monoclinic TlGdSiS4 (space group P21) | r2SCAN+rVV10 | E_above_hull: 0.0 meV/atom | energy of cohesion: 4.75 eV per atom | theoretical density: 5.04 g/cm^3 | DFT+SOC formation energy: -1.332 eV per atom